Simulation summary

crystal  space group  case  method  calculated electronic band gap [eV]
Rb2Ni3S4  Fmmm  (110) surface, 5.0 Å film  DFT (PBEsol)  0.00